Simulation summary

Calculations on orthorhombic Sr₂Pd₄Al₃ (space group No. 64) with DFT (r2SCAN) yield an average Bader volume of Sr of 17.6 Å³, an average Bader volume of Pd of 26.4 Å³ and an average Bader volume of Al of 11.2 Å³.

Calculations on La3MgAlS7 (space group P63) with DFT (r2SCAN) yield a largest ωLO among the polar modes of 492 1/cm.

Calculations on rhombohedral K₂LiAs (space group No. 160) with DFT (PBEsol) (remark: doubtful: the gap is so narrow that the bands may be inverted) yield an electron effective mass of 0.09 mₑ.

Calculations on holes in Ag2HfF6 (space group P-62m) with r²SCAN with spin–orbit coupling (remark: The holes are so heavy that they may hop rather than move in bands, which the calculation assumes) yield a thermopower at 300 K for a doping level of 1e+18 cm⁻³ of 757 μV K⁻¹, a thermopower at 300 K for a doping level of 1e+19 cm⁻³ of 559 μV K⁻¹, a thermopower at 300 K for a doping level of 1e+20 cm⁻³ of 362 μV K⁻¹ and a thermopower at 300 K for a doping level of 1e+21 cm⁻³ of 175 μV K⁻¹.

Calculations on orthorhombic CuPd₃O₄ (space group No. 58) with r²SCAN+rVV10 yield a calculated band gap Eg of 0.12 eV.

With DFT (r2SCAN), we obtain for Sr3LaB24 (space group Cmmm) a lanthanum 5d occupation number per atom of 1.6, a band center ε_5d − EF of occupied La states of -4.81 eV, a lanthanum 4f occupation number per atom of 0.2, a band center ε_4f − EF of occupied La states of -3.06 eV, a boron 2p occupation number per atom of 2.5 and a band center ε_2p − EF of occupied B states of -5.17 eV.

With r²SCAN+rVV10, we obtain for monoclinic Cd₂Sb₂AsI (space group No. 15) a mean atomic volume of 30.6 Å^3/atom.

Calculations on orthorhombic Y₂ScRhGa₃Si₂ (space group No. 38) with DFT (r2SCAN) yield a partial DOS of Y 4d states at EF per eV and Y atom of 0.38, a partial DOS of Sc 3d states at EF per eV and Sc atom of 0.50, a partial DOS of Rh 4d states at EF per eV and Rh atom of 0.21, a partial DOS of Ga 4s states at EF per eV and Ga atom of 0.010, a partial DOS of Ga 4p states at EF per eV and Ga atom of 0.13 and a partial DOS of Si 3p states at EF per eV and Si atom of 0.074.

Calculations on monoclinic Y₃SbTe₆ (space group No. 12) with r²SCAN+rVV10 (remark: without LO-TO splitting) yield a highest-frequency Γ mode without LO–TO splitting of 187 1/cm.

Calculations on trigonal Ti₃O (space group No. 163) (absolute temperature 300 K) with DFT (r2SCAN) yield a cubic anharmonic force as a percentage of the harmonic force at classical thermal displacements of 14 and a percentage contribution of four-phonon processes to the scattering of heat-carrying phonons of 2.

Calculations on Cu3TaTe2Se2 (space group Cmm2) with r²SCAN+rVV10 yield a formation energy per atom of -0.43 eV atom⁻¹.

Calculations on monoclinic FrK₂AgAu₂Sb₂ (space group No. 12) with DFT (PBEsol) (remark: doubtful) yield a direction-averaged hole mass mh (harmonic mean) of 0.289 mₑ.

Calculations on CsCrP2O2Se5 (space group P1) with hybrid DFT (HSE06) yield a calculated band gap Eg of 1.90 eV.

Calculations on the (101) surface of ZnSnSb2 (space group I-42d) (ending in half a plane of Zn over Sb) with r²SCAN+rVV10 yield a surface energy averaged over both terminations of 0.71 J/m^2 and a mean direction-averaged surface stress (tensile positive) of 1.0 N/m.

With DFT (PBEsol), we obtain for Mn-site Ni (NiMn) (4-fold site) in rhombohedral Y₃Mn₃S₈ (space group No. 166) (substitution level 1/6) (remark: not the ground state; doubtful) a mean density of states in a window of roughly ±0.4 eV centred on EF of 0.327 states/eV per atom, an electron spin polarization in an energy window around EF of 11.45 % and a M_tot per cell of 23.11 μ_B.

With DFT (r2SCAN), we obtain for monoclinic V₂Ni₈Ge (space group No. 12) an Im ε_inter at ħω = 3 eV of 18 and an Im ε_inter at ħω = 5 eV of 7.3.

With r²SCAN with HSE06 band edges, we obtain for a vacant Mg site (VMg) in tilasite (CaMg(AsO₄)F) (growth conditions most conducive to defect formation) an E_form at the VBM (q = +4) of 3.03 eV, an E_form at the VBM (q = +3) of 2.61 eV, an E_form at the VBM (q = +2) of 2.49 eV, an E_form at the VBM (q = +1) of 3.94 eV, an E_form at the VBM (q = 0) of 5.46 eV and an E_form at the VBM (q = -1) of 6.46 eV.

With r²SCAN+rVV10, we obtain for PaSnCl6 (space group R-3) a formation energy per atom of -1.85 eV atom⁻¹.

Calculations on monoclinic C₁₄H₂₀N₂S₂ (space group No. 14) with r²SCAN+rVV10 shifted to the HSE06 gap yield a photon energy hν at the 1 per micron onset of direct absorption of 3.28 eV, a calculated optical absorption onset relative to Eg of 0.01 eV, a photon energy hν at the 10 per micron onset of direct absorption of 3.34 eV, a direct contribution to the absorption coefficient at 589 nm of 0.00 per μm and an ideal solar cell efficiency η (thickness L = 0.5 μm, direct absorption) of 2.2 %.

With DFT (r2SCAN), we obtain for monoclinic KEuP₄O₁₂ (space group No. 14) a mh* along a of 22 mₑ.

With r²SCAN+rVV10, we obtain for cubic MnAu₃Te₄ (space group No. 215) a logarithmic derivative of the magnetic moment with respect to volume of 0.10 and a B of 37.4 GPa.

With DFT (r2SCAN), we obtain for orthorhombic Sc₃Fe₂RhGe₃ (space group No. 38) a ħω_p of 2.41 eV, an RMS Fermi velocity of 3.02 ×10⁵ m/s, a product of electrical resistivity ρ and carrier mean free path λ of 26.6 ×10⁻¹⁶ Ω m², a min. plasma freq. of 0.64 eV, a largest principal plasma frequency of 3.88 eV and a resistivity scaling figure of merit ρλ for the best axis of 10.6 ×10⁻¹⁶ Ω m².

With r²SCAN+rVV10, we obtain for amorphous Ta₂O₅-SrO (molar ratio 51.5:48.5) (remark: a learned potential made the glass) a gravimetric density of 6.942 g/cm^3, a modulus of elasticity of 75.452 GPa, a mean cation coordination number of 6.258, an average bond length of 2.209 Å and a formation energy relative to the pure elements of -3.186 eV atom⁻¹.

Calculations on Mg on Ga's site in wolframite-type GaTaO4 (space group P2/c) with DD-RSH-CAM yield an emission FWHM at 300 K for electron capture in charge state 0 of 0.81 eV.

Calculations on monoclinic NaIrF₅ (space group No. 15) with hybrid DFT (HSE06) yield a calculated min. direct gap of 2.37 eV.

With DFT (r2SCAN), we obtain for orthorhombic CrBAsO (space group No. 26) (remark: has imaginary modes; without LO-TO splitting) a highest-frequency Γ mode without LO–TO splitting of 829 1/cm.

Calculations on TlZnCrF6 (space group P312) with r²SCAN with spin–orbit coupling yield a chromium orbital moment m_orb for S ∥ c of -0.027 μ_B and a μ_orb of Cr (spins ∥ [1 −1 0]) of -0.027 μ_B.

Calculations on rhombohedral CaFeTi(PO₄)₃ (space group No. 161) with r²SCAN+U yield an E above hull of 0.0 meV atom⁻¹ and a volumetric mass density of 3.08 g/cm^3.

Calculations on orthorhombic ZnO (zinc oxide) (space group No. 61) with hybrid DFT (HSE06) yield a calculated min. direct gap of 2.56 eV and a calculated Eg (with SOC) of 2.55 eV. Measurements on ZnO (P63mc) find a band gap of 3.4 eV (0 K). Measurements on ZnO (wurtzite, P63mc) find a band gap of 3.37 eV.

Calculations on hexagonal Ta₃N (space group No. 187) with r²SCAN+SOC yield a formation energy per atom of -0.50 eV atom⁻¹.

Calculations on orthorhombic Ga₂O₃ (gallium oxide) (space group No. 62) (using the Sc₂O₃ cell parameters) with hybrid DFT (HSE06) yield a calculated band gap Eg of 2.64 eV. In experiments on unstrained Ga2O3 (monoclinic, C2/m), the band gap is 4.9 eV.

With r²SCAN+rVV10, we obtain for amorphous ZnO-WO₃-Ga₂O₃ (molar ratio 70.3:21.6:8.1) (remark: a learned potential made the glass) a harmonic specific heat at 100 K of 0.205 kJ/(kg K), a harmonic specific heat at 150 K of 0.284 kJ/(kg K), a harmonic specific heat at 200 K of 0.342 kJ/(kg K), a harmonic specific heat at 250 K of 0.386 kJ/(kg K), a harmonic specific heat at 300 K of 0.419 kJ/(kg K) and a harmonic specific heat at 400 K of 0.462 kJ/(kg K).